According to BLYP, a Ti-on-Nb substitution in NbSn₅ (Pmma, #51) (substitution level 1/4) has an electronic density of states near the Fermi level (within about 0.4 eV) of 0.492 states/eV per atom. At the r2SCAN+U level, Ac₂FeSnO₆ (P2₁/c, #14) shows a total magnetic moment per atom of 0.00 μB per atom. According to HSE06+SOC, electrons in YPSe4 (P-1) has a thermopower at 600 K for a doping level of 1e+18 cm⁻³ of -615 uV/K, a thermopower at 600 K for a doping level of 1e+19 cm⁻³ of -417 uV/K, a thermopower at 600 K for a doping level of 1e+20 cm⁻³ of -225 uV/K and a thermopower at 600 K for a doping level of 1e+21 cm⁻³ of -74 uV/K. According to r2SCAN+rVV10, Ag₂Al₂Te₃Se (C2, #5) has a mean Bader atomic volume of silver of 24.5 Å³, a mean Bader atomic volume of aluminum of 7.9 Å³, a mean Bader atomic volume of tellurium of 43.1 Å³ and a mean Bader atomic volume of selenium of 35.4 Å³. At the r2SCAN+rVV10 shifted to the HSE06 gap level, C₁₄H₁₂Br₂O₆Zn (C2/c, #15) shows a zero-frequency electronic refractive index of 1.79, an optical dielectric constant of 3.22, a real refractive index (589 nm) of 1.84, a long-wavelength birefringence of 0.054, a birefringence at 589 nm of 0.047 and an Abbe value of 21. At the r2SCAN level, Ca₄NiSn₈ (Pmm2, #25) shows a L* (CIELAB colour) of 83, a CIE 1976 a* coordinate of 3, a CIE 1976 b* coordinate of 8 and a chroma in the CIE L*a*b* colour space of 8. According to r2SCAN+rVV10, Bi₄SeTe₅ (R3̄m, #166) has a calculated VBM–CBM gap of 0.53 eV. At the r2SCAN+rVV10 level, a-GeTeS (atomic ratio Ge:Te:S = 32:30:38) (remark: a learned potential made the glass; this method failed its lab check; its conductivities tend to be low) shows an Allen-Feldman thermal conductivity at 300 K of 0.150 W/(m K) and a thermal diffusivity at 300 K of 0.118 mm²/s. At the r2SCAN+U level, CuCoAs₂O₇ (P1, #1) shows a m_e* of 8.40 m₀. At the r2SCAN level, Hf₆CoGa₂ (P6̄2m, #189) (spin-unpolarized) shows a calculated VBM–CBM gap of 0.00 eV. At the r2SCAN level, CaLaAl (P6₃/mmc, #194) shows an electric field gradient V_zz at Ca of 0.23 ×10²¹ V/m², an EFG asymmetry parameter η at the Ca site of 0.00, a magnitude of the Ca quadrupole coupling constant of 0.232 MHz, a max. NQR freq. (Ca) of 0.050 MHz, an electric field gradient V_zz at La of -7.88 ×10²¹ V/m² and an EFG asymmetry parameter η at the La site of 0.00. At the HSEsol level, villiaumite (sodium fluoride) shows a calculated E_g (direct) of 8.544 eV. In experiments on NaF (Fm-3m), the band gap is 11.9 eV. According to r2SCAN, BaAl₂Si₂ (P3̄m1, #164) has an Al–Si nearest-neighbor distance of 2.55 angstrom and a Ba–Si nearest-neighbor distance of 3.32 angstrom. At the r2SCAN level, the (311) surface of WMo3 (Fm-3m) shows an E_vac − E_F of 3.91 eV. According to r2SCAN+U, BiCo₂BP₂O₁₀ (P2₁/m, #11) (temp. 600 K) has a κ_L of 2.0 W/(m K), a κ_lat without phonon-isotope scattering of 2.0 W/(m K), a lattice thermal conductivity κ_L for 100 nm grains of 1.7 W/(m K), a lattice thermal diffusivity α_L of 0.62 mm²/s, a heat capacity at constant volume (C_v) of 3.27 MJ/(m³ K) and a heat-capacity-weighted anharmonic phonon linewidth as a percentage of frequency of 4.2. According to r2SCAN, a (100)-oriented surface of FeCuSb (P4/nmm, #129) (terminated by FeCuSb over FeCuSb) has a local moment on the iron atoms nearest the surface of 2.96 Bohr magnetons. According to r2SCAN+rVV10, Li2HgGa2Cl6 (P-1) has an electric field gradient V_zz at Li of 0.064 ×10²¹ V/m², a magnitude of the Li quadrupole coupling constant of 0.062 MHz, a max. NQR freq. (Li) of 0.032 MHz, an electric field gradient V_zz at Ga of -10.6 ×10²¹ V/m² and an EFG asymmetry parameter η at the Ga site of 0.43. According to r2SCAN, Mn₂Co₂IrPdAl₂ (P4̄m2, #115) has a bulk modulus B_0 of 180 GPa. According to r2SCAN+rVV10 shifted to the HSE06 gap, Ag(PF6)2 (P-1) has a photon energy hν at the 1 per micron onset of direct absorption of 3.03 eV, a calculated onset energy in excess of the band gap E_g of 0.11 eV, a photon energy hν at the 10 per micron onset of direct absorption of 3.68 eV, an optical absorption coefficient for vertical transitions at a wavelength of 589 nm of 0.00 per μm and a photovoltaic efficiency limit of a 0.5 μm film from direct optical transitions of 1.9 %. According to r2SCAN+rVV10, RbMnUSe3 (Cmcm) has an E_f of -1.41 eV/atom. According to DD-RSH-CAM, an O monovacancy in cubic antiperovskite Na₃OCl (remark: further charges may be stable) has a (2+/1+) double donor level above the valence band of 3.56 eV, a (2+/1+) double donor level below the conduction band of 2.42 eV, a (1+/0) donor level above the valence band of 4.33 eV and a (1+/0) donor level below the conduction band of 1.65 eV. According to r2SCAN, Y₄AuS₃ (Cmmm, #65) has an Y 4d electron count per atom (filled states) of 2.2, a barycentre of the filled part of the Y 4d band referenced to the Fermi energy of -3.23 eV, an Au 5d electron count per atom (filled states) of 9.5, a barycentre of the filled part of the Au 5d band referenced to the Fermi energy of -5.42 eV, a S 3p electron count per atom (filled states) of 4.7 and a barycentre of the filled part of the S 3p band referenced to the Fermi energy of -5.08 eV. According to r2SCAN, Cr2Te3 (P-31c) has a density of 6.27 g cm⁻³, an energy above the convex hull of competing phases of -9 meV per atom, a crystal binding energy relative to isolated atoms of 3.21 eV/atom and a N(E_F) of 0.23 per eV per atom. In experiments on it, the density is 7 g/cm³. According to HISS, CoSnO2 (P63/mmc) has a lowest optical-branch frequency at the BZ center (negative for an imaginary mode) of 44.21 cm^-1.